Simulation summary

Task: estimate the r2SCAN result for In1 Ir1 Li1 Ta1 (F-43m, no. 216).
Answer: average electron effective mass 0.43 m₀

Q: What does r2SCAN give for Y2Au3Al4Sn (P-4m2)?
A: The n(Sn 5s) per atom summed over filled states is 1.2, the barycentre of the filled part of the Sn 5s band referenced to the Fermi energy is -8.46 eV, the n(Sn 5p) per atom summed over filled states is 2.9 and the barycentre of the filled part of the Sn 5p band referenced to the Fermi energy is -4.20 eV.

Q: What does r2SCAN give for Ca1 O7 Ti2 Zr1 (P-1, no. 2)?
A: The calculated direct gap E_g^dir is 3.47 eV.

Q: What does r2SCAN+rVV10 give for Cl6 Li1 Tl1 Zr1 (P-31c, no. 163)?
A: The m_e* in the ab plane is 2.5 m₀ and the electron effective mass along the c axis is 1.5 m₀.